DFT results

With r2SCAN+rVV10, we obtain for tetragonal BaSiAs2 (I-42d) a volume of the unit cell (Z = 4) of 427.4 Å³.